DFT results

1. intermetallic SrCa₃Zn₆Ga₂ (R3m, no. 160): HSE06 energy of formation -0.3 eV per atom
2. Cs₂MoO₂F₄ (Cmc2₁, no. 36): r²SCAN electron density of states mass 27 m_e, effective density of conduction states at 300 K 3.6e+21 per cm³, distance to the next conduction band 0.00 eV, hole mass 21 m_e, hole density of states mass 21 m_e, effective density of valence states at 300 K 2.4e+21 per cm³
3. rocksalt barium sulphide (Fm-3m, no. 225): derived from a search for surface states (r2SCAN+rVV10) share of the crystal's semilocal gap that the face keeps 93 %
4. intermetallic Co₂Ni₅Pt₅ (C2/m, no. 12): r²SCAN shear modulus 94.2 GPa, Young's modulus 249 GPa, Poisson ratio 0.32, density 15 g/cm³, hydrostatic bulk modulus 232 GPa, universal anisotropy index 0.66
5. FrMgNiF₆ (francium magnesium nickel fluoride) (Imma, no. 74): r2SCAN+U electron density of states mass 6.7 m_e, effective density of conduction states at 300 K 4.3e+20 per cm³, distance to the next conduction band of its spin 0.11 eV, hole mass 11 m_e, hole density of states mass 8.3 m_e, effective density of valence states at 300 K 6e+20 per cm³
6. Sc2RuCo (Fm-3m), (110) surface, 4.4 Å film: PBEsol+SOC density of states within about 0.2 eV of the Fermi level 1.506 states/eV per atom, largest spin moment on one atom 0.784 μB, largest orbital moment on one atom, in size 0.112 μB
7. intermetallic Ti₂Pt₂InBi (I-42d, no. 122): r²SCAN vibrational free energy (50 K) 28 meV/atom, vibrational free energy (100 K) 24 meV/atom, vibrational free energy (200 K) 3 meV/atom, vibrational free energy (298 K) -29 meV/atom, vibrational free energy (600 K) -170 meV/atom, vibrational free energy (1000 K) -417 meV/atom
8. V₂O (vanadium oxide) (P-3m1, no. 164): PBEsol+DMFT largest lasting moment of a d shell in the paramagnet 0.294 μB, largest instantaneous moment of a d shell 1.867 μB, mass enhancement of the quasiparticles 1.482